DFT results

r²SCAN gives BaZnGa (space group Imm2) a density of states at the Fermi level of 0.43 per eV per atom.

r²SCAN+rVV10 gives Sm2Te5 (space group Cmcm) a density of states at the Fermi level of 0.16 per eV per atom.

r²SCAN predicts that Co22B6Sb (space group Fm-3m) has a density of states at the Fermi level of 0.53 per eV per atom.

r²SCAN gives Sr3RhAu2 (space group Pnma) a density of states at the Fermi level of 0.61 per eV per atom.

r²SCAN predicts that Cu4Au4Sn (space group I4/m) has a density of states at the Fermi level of 0.32 per eV per atom.

r²SCAN predicts that U2ZrS5 (space group Pnma) has a density of states at the Fermi level of 0.087 per eV per atom.

r²SCAN predicts that La4MgNi (space group F-43m) has a density of states at the Fermi level of 0.95 per eV per atom.

r²SCAN gives Ba2Zn15Al2 (space group R-3m) a density of states at the Fermi level of 0.19 per eV per atom.

r²SCAN gives Ca6In5Al (space group Cmmm) a density of states at the Fermi level of 0.42 per eV per atom.

r²SCAN+rVV10 predicts that Tl2RhCl6 (space group R-3) has a density of states at the Fermi level of 0.54 per eV per atom.

r²SCAN+rVV10 gives KPaTe2 (space group R-3m) a density of states at the Fermi level of 0.39 per eV per atom.

r²SCAN predicts that ZrPt7Ge2 (space group I4/mmm) has a density of states at the Fermi level of 0.25 per eV per atom.